crystal  space group  functional  net magnetic moment [μB/atom]  observed
strontium lanthanum silver bromide (SrLaAgBr$_{6}$)  P-6, no. 174  DFT (r2SCAN)  0.0  -
rubidium sodium oxide (Rb$_{2}$Na$_{4}$O$_{3}$)  P-3m1, no. 164  r2SCAN+U  0.0  -
Sr$_{3}$Ga$_{2}$N$_{2}$H  I4/mmm, no. 139  DFT (r2SCAN)  0.0  -
ruthenium platinum nickel silicide (RuPt$_{2}$NiSi$_{4}$)  Pm, no. 6  WC  0.0  -
Li(H2S)(SH)  C2/m  rev-vdW-DF2  0.0  -
yttrium titanium molybdenum oxide (Y$_{2}$Ti$_{3}$MoO$_{12}$)  P-1, no. 2  DFT (r2SCAN)  0.0  -
zinc nickel manganese oxide (ZnNiMnO$_{4}$)  Imma, no. 74  DFT (PBE)  0.1  ZnNiMnO4 (spinel, Fd-3m): saturation moment per atom = 0.124 μB
strontium calcium rhenium oxide (SrCaRe$_{2}$O$_{6}$)  P2$_{1}$/m, no. 11  DFT (r2SCAN)  0.0  -